Computed values

MgFe2 [P63/mmc] was studied in DFT-r2SCAN, where its electronic DOS at the Fermi energy equals 0.42 per eV per atom.
Within DFT-r2SCAN, RhPdZn6 [Fmmm] is found to have an electronic DOS at the Fermi energy of 0.31 per eV per atom.
Mg2NiIr [P4/mmm] was studied in DFT-r2SCAN, where its electronic DOS at the Fermi energy equals 0.37 per eV per atom.
Sb2Se [C2/m] was studied in r2SCAN+rVV10, where its electronic DOS at the Fermi energy equals 0.31 per eV per atom.
Within r2SCAN+U+rVV10, Cs3Cu2CdBr9 [P-3m1] is found to have an electronic DOS at the Fermi energy of 0.28 per eV per atom.
La2NiGa7 [P-4m2] was studied in DFT-r2SCAN, where its electronic DOS at the Fermi energy equals 0.36 per eV per atom.
Within DFT-r2SCAN, Ti6TaRh5 [Immm] is found to have an electronic DOS at the Fermi energy of 0.67 per eV per atom.
Within DFT-r2SCAN, Hf2TiCu4Si4 [Immm] is found to have an electronic DOS at the Fermi energy of 0.44 per eV per atom.
Ba3Ni4Ga2 [C2/m] was studied in DFT-r2SCAN, where its electronic DOS at the Fermi energy equals 0.64 per eV per atom.
Within DFT-r2SCAN, Cs7O [P-6m2] is found to have an electronic DOS at the Fermi energy of 0.78 per eV per atom.
YRh4Ga3 [R-3m] was studied in DFT-r2SCAN, where its electronic DOS at the Fermi energy equals 0.24 per eV per atom.
Ca3La3Pd4 [Amm2] was studied in DFT-r2SCAN, where its electronic DOS at the Fermi energy equals 0.73 per eV per atom.
Within DFT-r2SCAN, Ce2NpN4 [Pbam] is found to have an electronic DOS at the Fermi energy of 0.47 per eV per atom.
Within DFT-r2SCAN, Zr4NbAl3 [C2/m] is found to have an electronic DOS at the Fermi energy of 0.77 per eV per atom.
Within DFT-r2SCAN, MnFe3Ga2 [C2/c] is found to have an electronic DOS at the Fermi energy of 0.38 per eV per atom.
LiCdZn2F8 [C2/m] was studied in DFT-r2SCAN, where its electronic DOS at the Fermi energy equals 0.34 per eV per atom.
LaAg4In2 [I4/mmm] was studied in DFT-r2SCAN, where its electronic DOS at the Fermi energy equals 0.36 per eV per atom.
Within r2SCAN+rVV10, La4BiSeS2 [P2/m] is found to have an electronic DOS at the Fermi energy of 0.45 per eV per atom.
Within DFT-r2SCAN, NbS [P-6m2] is found to have an electronic DOS at the Fermi energy of 0.63 per eV per atom.
NaU2Se6 [Immm] was studied in r2SCAN+rVV10, where its electronic DOS at the Fermi energy equals 0.12 per eV per atom.
Sr4Pd3Ga [Pmm2] was studied in DFT-r2SCAN, where its electronic DOS at the Fermi energy equals 0.38 per eV per atom.
Au8GaAl2 [C2/m] was studied in DFT-r2SCAN, where its electronic DOS at the Fermi energy equals 0.21 per eV per atom.
Within DFT-r2SCAN, Cu5InGe [P4/mmm] is found to have an electronic DOS at the Fermi energy of 0.31 per eV per atom.
BaGaF6 [R-3m] was studied in DFT-r2SCAN, where its electronic DOS at the Fermi energy equals 0.57 per eV per atom.